Calculated properties

Cs<sub>4</sub>Au<sub>6</sub>S<sub>5</sub> (#157); r²SCAN+rVV10; Cs phonon band center 56 cm-1; Au phonon band center 76 cm-1; S phonon band center 262 cm-1